Calculated properties

r2SCAN run on trigonal Nb2C (niobium hemicarbide) (space group No. 164) finished: density of states within about 0.4 eV of the Fermi level = 0.407 states/eV per atom
r2SCAN run on rhombohedral FeCo3 (space group No. 166) finished: density of states within about 0.4 eV of the Fermi level = 0.744 states/eV per atom, spin polarisation near the Fermi level = -63.95 %, largest spin moment on one atom = 2.830 μB
HSE06 run on tetragonal Ba2Pt3CuGe4 (space group No. 115) finished: density of states within about 0.4 eV of the Fermi level = 0.404 states/eV per atom
LDA run on tetragonal Y2Rh5P2 (space group No. 123), neutral H_{i}, cell size N_atoms = 36 finished: density of states within about 0.4 eV of the Fermi level = 0.444 states/eV per atom
mBEEF run on orthorhombic Ru2PdNi3GeSi2 (space group No. 40) finished: density of states within about 0.4 eV of the Fermi level = 0.570 states/eV per atom
r2SCAN run on monoclinic InAu2Sb (space group No. 11), P21/m atomic arrangement with 40% mixed pairs (remark: doubtful) finished: density of states within about 0.4 eV of the Fermi level = 0.371 states/eV per atom, energy relative to the Pm order = 11.70 meV/atom
r2SCAN-L run on trigonal TiWS3Se (space group No. 156) finished: density of states within about 0.4 eV of the Fermi level = 0.280 states/eV per atom
PBEsol run on monoclinic Hf7TaC6N2 (space group No. 8), neutral V_{Hf} (site 1 of 7), cell size N_atoms = 48 finished: density of states within about 0.4 eV of the Fermi level = 0.194 states/eV per atom
AM05 run on Heusler LiNi2Ge (space group No. 225), Au_{Ni}, substituted fraction x = 1/16 finished: density of states within about 0.4 eV of the Fermi level = 0.581 states/eV per atom
PBEsol+SOC run on tetragonal MnCoNi2 (space group No. 123) finished: density of states within about 0.4 eV of the Fermi level = 1.374 states/eV per atom, largest spin moment on one atom = 2.615 μB, largest orbital moment on one atom, in size = 0.032 μB
r2SCAN+D3(BJ) run on hexagonal TaW3Se8 (space group No. 187), -2% axial strain in the [11-20] direction finished: density of states within about 0.4 eV of the Fermi level = 0.205 states/eV per atom, energy relative to the unstrained cell = 5.045 meV/atom, uniaxial stress, positive in tension = -3.869 GPa
PBEsol run on Sr2CuNi3Sb4 (space group C222), Pt substituting for Ni (5-fold site), 1 in 9 finished: density of states within about 0.4 eV of the Fermi level = 0.481 states/eV per atom